At the HSE level, TaRu7 (P-6m2) shows a volume of the conventional unit cell of 110.3 Å³, a number of atoms in the cell of 8 and a volume per atom of 13.79 Å³. At the PET-OMat-S (machine-learned potential) level, FeCo₂Pb (Fm3̄m) shows a volume of the conventional unit cell of 226.8 Å³ and a number of formula units Z of 4. At the GGA-PBEsol level, HfZr₆In (Amm2) (remark: doubtful: it relaxed to a cell whose proportions differ from the given one's by over 8%) shows a volume of the conventional unit cell (Z = 6) of 1052 Å³ and a volume per atom of 21.92 Å³. At the GGA-PBE level, AgCu₂Ge (Pm) shows a volume of the conventional unit cell of 117.9 Å³, a number of formula units Z of 2 and a volume per atom of 14.74 Å³. According to MACE-MPA-0 (machine-learned potential), CuAuO2 (R-3m) has a volume of the conventional unit cell (hexagonal axes) of 175.1 Å³ and a number of atoms in the cell of 12. According to GGA-PBEsol, CaFeC (P4/nmm) has a volume of the conventional unit cell (Z = 2) of 94.23 Å³. At the GGA-PBEsol level, ZrPdSn (F-43m) shows a volume of the conventional unit cell (Z = 4) of 251.2 Å³. At the r2SCAN+rVV10 level, LaAuBi₂ (I4/mmm) shows a volume of the conventional unit cell of 442.6 Å³ and a number of atoms in the cell of 16. At the GGA-PBE level, Cs₃Cu₂I₅ (Pnma) shows a volume of the conventional unit cell (Z = 4) of 1832 Å³. According to GGA-PBE, ScB2C (Pbam) has a volume of the conventional unit cell (Z = 4) of 149.1 Å³ and a volume per atom of 9.320 Å³. According to vdW-DF-cx, Ba₂SnPbO₆ (P4/mmm) has a volume of the conventional unit cell of 153.3 Å³ and a number of formula units Z of 1. According to GGA-PBEsol, MgZrN2 (I41/amd) has a volume of the conventional unit cell of 180.5 Å³, a number of formula units Z of 4 and a volume per atom of 11.28 Å³. According to r2SCAN+rVV10, CsFeCu₃As₂ (Pnma) has a volume of the conventional unit cell (Z = 4) of 538.4 Å³. According to r2SCAN+rVV10, CsNaPtSb₂ (Cmcm) has a volume of the conventional unit cell (20 atoms) of 624.8 Å³. At the LDA+U level, Cd4SSe3 (R3m) shows a volume of the conventional unit cell (hexagonal axes) of 630.4 Å³ and a number of formula units Z of 3. At the HISS level, SnGe12Si3 (P3m1) shows a volume of the conventional unit cell of 360.9 Å³ and a number of formula units Z of 1. At the MACE-MPA-0 (machine-learned potential) level, Ba5Hf4S13 (I4/mmm) shows a volume of the conventional unit cell of 1136 Å³ and a number of formula units Z of 2. According to GGA-PBEsol, TaMo₄C₅ (P6₃/mmc) has a volume of the conventional unit cell (20 atoms) of 206.4 Å³ and a volume per atom of 10.32 Å³. At the PBEsol+U level, ordered FeSi₄As₁.₅P₂.₅ (P1) shows a volume of the conventional unit cell of 296.6 Å³ and a number of atoms in the cell of 18. According to HSE, Na2V2Br5Cl (Amm2) (remark: not the ground state; doubtful: two programs disagree under PBEsol) has a volume of the conventional unit cell of 615.0 Å³, a number of atoms in the cell of 20 and a volume per atom of 30.75 Å³. At the GGA-PBE level, CuPO2 (P4mm) shows a volume of the conventional unit cell of 42.85 Å³ and a number of formula units Z of 1. At the rMS-RPBEl level, MgCdS₂ (P3m1) shows a volume of the conventional unit cell of 99.15 Å³ and a number of formula units Z of 1. At the r2SCAN+rVV10 level, K₂PtBr₄ (P4/mmm) shows a volume of the conventional unit cell of 227.5 Å³, a number of atoms in the cell of 7 and a volume per atom of 32.50 Å³. At the r²SCAN level, In₂Te₃ (R3̄c) shows a volume of the conventional unit cell (hexagonal axes) of 983.5 Å³ and a number of formula units Z of 6.